Calculations on BiCr2O5 (P212121) with r2SCAN meta-GGA (remark: the magnetic order is undecided) yield a net moment of 0.00 μB per formula unit.